Computed values

When TeOF2 [P21] is calculated with r2SCAN+rVV10, the Fröhlich coupling constant for electrons is 5.44, the large electron polaron binding energy is 284.2 meV, the hole Fröhlich coupling constant α is 6.85, the mode-averaged longitudinal polar-optical phonon energy is 49 meV and the ε_static (polaron model input) is 11.8. When Bi₄Si₃O₁₂ (bismuth orthosilicate) [I4̄3d] is calculated with r2SCAN, the Fröhlich coupling constant for electrons is 4.49, the large electron polaron binding energy is 271.1 meV, the hole Fröhlich coupling constant α is 3.95, the large hole polaron binding energy is 236.3 meV, the effective mass of the large hole polaron is 4.062 mₑ and the optical dielectric constant entering the Fröhlich polaron model is 3.93.